formula, symmetry, theory, In root mean square displacement (1D RMSD) at 0 K [angstrom], Te root mean square displacement (1D RMSD) at 0 K [angstrom], Se root mean square displacement (1D RMSD) at 0 K [angstrom]
In2TeSe, P-6m2, r²SCAN+rVV10, 0.044, 0.042, 0.046